Compound & Symmetry & Method & Result \\
\hline
Mg₂Cd₃Se₃Te₂ & R3m & DFT-PBEsol & conventional cell volume (hexagonal axes) 893.6 Å³; number of formula units Z 3; volume per atom 29.79 Å³ \\
AuCu₃Sn₄ & P-3m1 & PET-MAD-S 1.6 (machine-learned potential) & conventional cell volume 157.6 Å³; number of formula units Z 1; volume per atom 19.70 Å³ \\
rock-salt LaSe & Fm-3m & PW91 & conventional cell volume 227.4 Å³; number of formula units Z 4 \\
Ti₃Pt₂Al & P4/mmm & r²SCAN+SOC & conventional cell volume (Z = 1) 93.05 Å³; volume per atom 15.51 Å³ \\
Ni₂₁Ru₂B₆ & Fm-3m & DFT-PBEsol & conventional cell volume (Z = 4) 1110 Å³ \\
Pt₃Sn₂Ge₂ & C2/m & DFT-r2SCAN & conventional cell volume 277.1 Å³; number of atoms in the cell 14 \\
Li₅AuCu₄ & Cmmm & HISS & conventional cell volume (20 atoms) 279.6 Å³ \\
YSc2Sb & Cmcm & r²SCAN+rVV10 & conventional cell volume (Z = 4) 405.6 Å³ \\